crystal; space group; system; functional; result
SrInPuCl6; P-31c; -; r²SCAN+rVV10; "energy above hull (E_hull) 87 meV atom⁻¹; cohesive energy of the solid 4.03 eV atom⁻¹; crystallographic density D_x 3.69 g/cm3; ΔE_f with SOC -2.221 eV atom⁻¹"
SnPbO2; Pmn21, no. 31; (2,2) superlattice; r²SCAN+rVV10; mean separation ⟨d⟩ between lead and its 3 closest neighbors 2.272 angstrom